## Ho2SnI2 (space group R-3m)
r²SCAN+rVV10 results
energy barrier for interlayer sliding: 1.36 meV Å⁻²
interlayer sliding barrier (at the harder gap if there are two): 1.36 meV Å⁻²

## CuCrP2S6 (copper chromium thiophosphate) (space group P2_1/c)
r²SCAN+rVV10 results
energy barrier for interlayer sliding: 2.07 meV Å⁻²
interlayer sliding barrier (at the harder gap if there are two): 2.07 meV Å⁻²

## Ga2S3 (space group P-31m)
rev-vdW-DF2 results
energy barrier for interlayer sliding: 1.40 meV Å⁻²
interlayer sliding barrier (at the harder gap if there are two): 1.40 meV Å⁻²